[r2SCAN+U] CaMn0.25Ti0.75O3 in Pnma, random alloy: cell volume per atom = 11 Å^3/atom
[PET-OMAD-S (machine-learned potential)] cubic TiPdPb in F-43m, #216: cell volume per atom = 20 Å^3/atom